compound, symmetry, functional, result
Hf₂ZnGaGe₂, "Immm, No. 71", r2SCAN, volume of the unit cell 209.2 Å³; number of atoms in the cell 12
Fe₂CoPd, "R3m, No. 160", PBE, "volume of the unit cell (hexagonal axes, Z = 3) 153.6 Å³"
ferric selenite, "P6₃/m, No. 176", PBE, unit cell volume 430.1 Å³; number of atoms in the cell 28
Y₁₃Ru₂, "P-1, No. 2", r2SCAN, volume of the unit cell (15 atoms) 467.4 Å³; volume per atom 31.16 Å³